Computed values

formula, space group, theory, remark, result
CaInBi, Cmcm, r2SCAN+rVV10, -, cell volume (Z = 4) 385.4 Å³
TiBaO2S, "P4/mmm, #123", PBEsol+U, -, unit cell volume 80.70 Å³; number of atoms in the cell 5
Mn5O9, "C2/m, #12", r2SCAN+U, -, cell volume 283.6 Å³; number of formula units Z 2; volume per atom 10.13 Å³
TaW, Pm-3m, r2SCAN, -, unit cell volume 33.60 Å³; number of atoms in the cell 2
Ta4Ca3O12F2, "R-3m, #166", r2SCAN, -, unit cell volume (hexagonal axes) 849.2 Å³; number of formula units Z 3
Au2MgSc, "P4/mmm, #123", HSE06, -, volume of the conventional unit cell 75.19 Å³; number of atoms in the cell 4
2H delafossite copper aluminum oxide, -, PBEsol, -, cell volume V 79.24 Å³; number of atoms in the cell 8
LiCu3, Pm-3m, rev-vdW-DF2, -, volume of the unit cell (Z = 1) 48.00 Å³
SnCdCu2Te3S, "Cm, #8", PBEsol, -, unit-cell volume 432.1 Å³; number of formula units Z 2
Sc2Ta3S6, "R32, #155", PBEsol, -, "volume of the conventional unit cell (hexagonal axes, Z = 3) 560.3 Å³; volume per atom 16.98 Å³"
C6H4N8O3, C2/c, r2SCAN+rVV10, -, cell volume V 863.5 Å³; number of atoms in the cell 84
CuAgYLa, "P4mm, #99", SevenNet-l3i5 (machine-learned potential), -, conventional cell volume 96.90 Å³; number of atoms in the cell 4
Mg4SiGeO8, "F-43m, #216", rigid-ion Morse (force field), -, unit cell volume 562.2 Å³; number of formula units Z 4; volume per atom 10.04 Å³
Hf4N2AsSb, "P-6m2, #187", HSE03, -, unit-cell volume 127.9 Å³; number of atoms in the cell 8
damiaoite (In2Pt), -, PBEsol, doubtful: two programs disagree under PBEsol, conventional cell volume (Z = 4) 258.6 Å³
Hg2As2PI, "C2/c, #15", r2SCAN+rVV10, -, unit cell volume (Z = 4) 615.8 Å³
SnSiO4, "C2221, #20", MACE-MPA-0 (machine-learned potential), -, conventional cell volume 430.3 Å³; number of formula units Z 4
Al2Ru, "I4/mmm, #139", r2SCAN+rVV10, -, unit cell volume 81.90 Å³; number of formula units Z 2
Cu2ZnSnSe3Te, Cm, SevenNet-l3i5 (machine-learned potential), -, cell volume V 402.6 Å³; number of formula units Z 2
Ga3P2Sb, "P3m1, #156", LDA, -, cell volume V 134.8 Å³; number of formula units Z 1; volume per atom 22.47 Å³
Mn6Ta3ZrHf2, "Cmmm, #65", r2SCAN+rVV10, -, unit cell volume (Z = 2) 354.3 Å³; volume per atom 14.76 Å³
TaNb2Mo3Co15Pt3, P1, r2SCAN, doubtful, unit-cell volume 297.8 Å³; number of atoms in the cell 24; volume per atom 12.41 Å³
PtTlAsO6, "P312, #149", SevenNet-l3i5 (machine-learned potential), -, volume of the unit cell 111.5 Å³; number of atoms in the cell 9; volume per atom 12.39 Å³
PtPd2Ca2, "Immm, #71", r2SCAN, -, volume of the unit cell 208.0 Å³; number of formula units Z 2